Calculated properties

compound	space group	functional	remark	average first-shell bond length around the Sb site [Å]
Al3B5Sb5As3	P3m1	DFT-r2SCAN	doubtful: the result may have an error that comes from the set-up or the analysis	2.378